1. W2Ta3Ni in P4/mmm: EAM (force field) bulk modulus B_0 213 GPa
2. AlCr5Se8 in F-43m: r2SCAN bulk modulus B_0 77 GPa
3. ZrCoBi in F-43m: r2SCAN+rVV10 bulk modulus B_0 135 GPa
4. Sc5CoCu4 in P4/mmm: r2SCAN bulk modulus B_0 96 GPa
5. Y4Cu3O4S4 in I-42m: r2SCAN bulk modulus B_0 90 GPa
6. CuNi2O4 in C2/c: r2SCAN+U bulk modulus B_0 153 GPa
7. CdAlAsTe in R3m: PET-OMAD-S (machine-learned potential) bulk modulus B_0 52 GPa
8. Sc4Ag3Zn in P4/mmm: r2SCAN bulk modulus B_0 87 GPa
9. NaAgS2O3·H2O in Pc: r2SCAN bulk modulus B_0 34 GPa
10. Mg5ZrZn6 in Cmmm: r2SCAN bulk modulus B_0 66 GPa
11. famatinite InGa3As4: r2SCAN bulk modulus B_0 68 GPa
12. Ruddlesden-Popper Ba3Zr2S7 in I4/mmm: r2SCAN bulk modulus B_0 65 GPa
13. B2 VRu in Pm-3m, started as CsCl type: PET-OMat-S (machine-learned potential) bulk modulus B_0 227 GPa
14. HfTiFe4 in F-43m: r2SCAN bulk modulus B_0 151 GPa
15. Ni2TiGa in P63/mmc: r2SCAN bulk modulus B_0 176 GPa
16. La4AuGa in P4/mmm: MACE-MPA-0 (machine-learned potential) bulk modulus B_0 38 GPa
17. Mg7Si4O14(OH)2 in C2: r2SCAN0 bulk modulus B_0 154 GPa; vs lab value: Mg1.75SiH0.5O4 (alloy, hydrous wadsleyite, Imma): bulk modulus = 153 GPa (single crystal, 298 K, K0' fixed at 4, X-ray diffraction)
18. ScFClI in R3m: SevenNet-l3i5+D3(BJ) (machine-learned potential) bulk modulus B_0 24 GPa
19. Sr3NiC4 in C2/m: r2SCAN bulk modulus B_0 57 GPa
20. Sr2Rh5Ge4 in Fmmm: r2SCAN bulk modulus B_0 115 GPa
21. CuNiCoSe4 in Imma: r2SCAN bulk modulus B_0 97 GPa
22. CrAg3 in Pm-3m: PET-OMat-S (machine-learned potential) bulk modulus B_0 80 GPa
23. Sm2O2(CN2) in P-3m1: r2SCAN bulk modulus B_0 123 GPa
24. Zr3Fe in Cmcm: PBEsol bulk modulus B_0 109 GPa
25. MgLaPdSi2 in I-4m2: PBEsol bulk modulus B_0 103 GPa
26. Al3B3As4Sb2 in P3m1: MACE-MPA-0 (machine-learned potential) bulk modulus B_0 73 GPa
27. Mg4TeSe3 in I-42m: r2SCAN+rVV10 bulk modulus B_0 47 GPa
28. skutterudite nickel triphosphide: r2SCAN bulk modulus B_0 127 GPa
29. CuCd2InSe4 in I-42m: r2SCAN bulk modulus B_0 56 GPa
30. MgGe in P4/mmm: PBEsol bulk modulus B_0 60 GPa
31. TaMoRuPt in Pmmm: r2SCAN bulk modulus B_0 284 GPa
32. Y8Ge5As in I-4: r2SCAN bulk modulus B_0 72 GPa